Simulation summary

r2SCAN predicts that ZrCoGaAl4 [Pmm2] has a magnetic moment per formula unit of 0.00 μB. PBE0 predicts that Sr2HfSi8O20 [I422] has a total spin moment of 0.00 μB/formula unit. r2SCAN gives MnZnAl2 [P4/mmm] a total spin moment per formula unit of 3.05 μB. r2SCAN predicts that L21 AlCo₂Fe has a net moment per formula unit of 5.01 μB. r2SCAN gives Cu₄MgSb [F4̄3m] a net moment per formula unit of 0.00 μB. r2SCAN+rVV10 gives SSn [Cmc2₁] a total magnetic moment of 0.00 μB per formula unit. r2SCAN gives CaFeO₆RuSr [P2₁] a total spin moment of 0.00 μB/formula unit. BLYP predicts that CrFe₃O₆ [R3] (remark: other calculations of this phase find no net moment) has a total magnetic moment of 2.0 μB/formula unit. B1WC gives AsLuOV [Pmma] a total magnetic moment of 0.00 μB/formula unit. PBEsol predicts that Al₃CoPt₄ [P3m1] (remark: another spin order may be lower) has a net moment of 1.22 μB/formula unit. PBEsol predicts that MnCo4Pd [P3m1] (remark: doubtful; another spin order may be lower) has a M_tot of 5.35 μB per formula unit. r2SCAN predicts that BiMn₂NiO₆ [Cmcm] (remark: another spin order may be lower) has a magnetic moment of 5.0 μB/formula unit. HSE06+D3 gives Br₁₄Pb₄Sr₄Te [Imm2] a total magnetic moment per formula unit of 0.00 μB. r2SCAN predicts that BCMn₂Sc [Cmcm] (remark: the magnetic order is undecided) has a total spin moment of 0.00 μB per formula unit. r2SCAN gives Ba₃Cr₂S₆ [R3̄c] a total magnetic moment of 0.00 μB/formula unit. r2SCAN gives AuHfMoNb [P4/nmm] a total spin moment of 0.00 μB/formula unit. PBEsol predicts that InNaSnTe₄ [I4̄] has a total spin moment per formula unit of 0.00 μB. PBE gives Bi₄O₁₂Si₃ [I4̄3m] a total spin moment of 0.00 μB per formula unit. r2SCAN gives Os₁₅PtSi₁₆ [R3] a M_tot of 0.00 μB per formula unit. HSE12s gives BO₆RuSr₂ [Fm3̄m] (remark: not the ground state) a magnetic moment of 3.0 μB per formula unit. LDA predicts that CuCd(SeO3)2 [P21/c] (remark: in its own antiferromagnetic order) has a magnetic moment of 0.00 μB/formula unit. r2SCAN gives KYbSiS4 [P21] a magnetic moment of 0.00 μB per formula unit. r2SCAN gives Ge₃Nb₁₀Sn₃ [Fmm2] a net magnetic moment of 0.00 μB/formula unit. PBE gives LaLuO3 [R-3c] a net magnetic moment of 0.00 μB/formula unit.